We ran PBEsol on Al6AsP2Sb3 (Cm) and found that its unit cell volume (24 atoms) is 601.9 Å³ and its volume per atom is 25.08 Å³.